Calculated properties

Formula; Space group; Method; Result
monoclinic TiWO₅; P2₁/c; r²SCAN; "volume of the conventional unit cell 314.7 Å³; number of formula units Z 4"
triclinic Al₂SeSCl₂; P-1; MACE-MPA-0+D3(BJ) (machine-learned potential); volume of the conventional unit cell (12 atoms) 307.4 Å³
monoclinic FeBAs₂O₆; C2/c; r²SCAN+U+rVV10; volume of the conventional unit cell (Z = 4) 508.0 Å³
hexagonal Sc₄AlN₂S; P-6m2; r²SCAN; "volume of the conventional unit cell 122.6 Å³; number of atoms in the cell 8"
CoAuSn8; C222; MACE-MPA-0 (machine-learned potential); "volume of the conventional unit cell (20 atoms) 484.9 Å³; volume per atom 24.25 Å³"
CsTlCeBr6; P-31c; r²SCAN+rVV10; "volume of the conventional unit cell (Z = 2) 765.9 Å³; volume per atom 42.55 Å³"
tetragonal NdBi₂O₄Cl; P4/mmm; GGA-PBEsol; volume of the conventional unit cell (Z = 1) 134.4 Å³
orthorhombic Pt₅HgAl₂; Cmmm; PET-OMAD-S (machine-learned potential); volume of the conventional unit cell (Z = 2) 242.3 Å³
GeSi2; Cm; GGA-PBE; volume of the conventional unit cell (Z = 8) 516.5 Å³
AcFeIrO6; P312; r²SCAN+U; "volume of the conventional unit cell 125.8 Å³; number of atoms in the cell 9"
cubic ZnPb₃; Fm-3m; DFT-LDA; "volume of the conventional unit cell 420.1 Å³; number of formula units Z 4"
tetragonal TaAg₂Cu₃; P4mm; optB88-vdW; "volume of the conventional unit cell (Z = 1) 91.38 Å³; volume per atom 15.23 Å³"
Tb3Al; R-3m; r²SCAN; volume of the conventional unit cell (hexagonal axes, Z = 9) 968.4 Å³
orthorhombic ordered Mg₀.₇₅Zn₀.₂₅O; Cmmm; DFT-LDA; volume of the conventional unit cell (16 atoms) 147.2 Å³
Si5C3; R3m; MACE-MPA-0 (machine-learned potential); "volume of the conventional unit cell (hexagonal axes) 293.8 Å³; number of atoms in the cell 24"
orthorhombic MgTaCu₂; Pmmm; vdW-DF-C09; "volume of the conventional unit cell 58.03 Å³; number of atoms in the cell 4"